Computed values

Formula; Space group; Theory; Result
Mg4Pt7Ge6; #229; r2SCAN meta-GGA; "elastic constant (C11) 233 GPa; elastic constant (C12) 100 GPa; elastic constant (C44) 65.1 GPa"
Ti2CrIr; #123; r2SCAN meta-GGA; "elastic constant (C11) 322 GPa; elastic constant (C12) 130 GPa; elastic constant (C13) 113 GPa; elastic constant (C33) 327 GPa; elastic constant (C44) 107 GPa; elastic constant (C66) 104 GPa"
V2O(BO3); #14; r2SCAN+U; "elastic constant (C11) 212 GPa; elastic constant (C12) 120 GPa; elastic constant (C13) 104 GPa; elastic constant (C22) 260 GPa; elastic constant (C23) 144 GPa; elastic constant (C33) 379 GPa"
SrMg7Ag5; #44; r2SCAN meta-GGA; "elastic constant (C44) 13.5 GPa; elastic constant (C55) 13.1 GPa; elastic constant (C66) 17.6 GPa"
SnGeTe2; #6; r2SCAN+rVV10; "elastic constant (C44) 13.2 GPa; elastic constant (C55) 12.4 GPa; elastic constant (C66) 48.1 GPa; elastic constant (C15) 4.7 GPa; elastic constant (C25) 4.2 GPa; elastic constant (C35) 5.2 GPa"
Rh5Zn2SiB2; P4/mbm; r2SCAN meta-GGA; "elastic constant (C11) 348 GPa; elastic constant (C12) 197 GPa; elastic constant (C13) 153 GPa; elastic constant (C33) 451 GPa; elastic constant (C44) 82.3 GPa; elastic constant (C66) 89.0 GPa"
CaSi(BO3)2; #148; r2SCAN meta-GGA; "elastic constant (C11) 396 GPa; elastic constant (C12) 96.1 GPa; elastic constant (C13) 82.6 GPa; elastic constant (C33) 177 GPa; elastic constant (C44) 53.2 GPa; elastic constant (C14) 17.8 GPa"
ScPd3In2; #164; r2SCAN meta-GGA; "elastic constant (C11) 201 GPa; elastic constant (C12) 108 GPa; elastic constant (C13) 88.3 GPa; elastic constant (C33) 220 GPa; elastic constant (C44) 31.5 GPa; elastic constant (C14) 21.5 GPa"